Calculated properties

Compound  Symmetry  Method  Result
PbSi5Ge6  P3m1  r²SCAN  density 4.758 g/cm³; mean distance to the nearest neighbour 2.430 Å; lattice constant a 3.976 Å; lattice constant c 19.97 Å; mean distance from the Pb site to its 4 nearest neighbours 2.633 Å
Cu(100)/HgCdTe2(001) [zincblende (100)]  -  r²SCAN+rVV10  shortest distance across 2.55 Å; interface dipole 0.255 eV